Calculated properties

- GaAlO3 (R3m, No. 160), +1% biaxial strain in the (0001) plane: rev-vdW-DF2 (remark: doubtful) average in-plane stress (σxx + σyy)/2 (tensile > 0) 0.505 GPa
- GaN, +1.5% biaxial strain in the (0001) plane: DFT (PBEsol) (remark: doubtful) average in-plane stress (σxx + σyy)/2 (tensile > 0) 5.766 GPa
- Ba2SrPbO (P4/mmm), +3.6% biaxial strain in the (001) plane: DFT (PBEsol) average in-plane stress (σxx + σyy)/2 (tensile > 0) 2.255 GPa
- zinc-blende ZnS (F-43m), +2% biaxial strain in the (001) plane: DFT (PBEsol) (remark: doubtful) average in-plane stress (σxx + σyy)/2 (tensile > 0) 1.766 GPa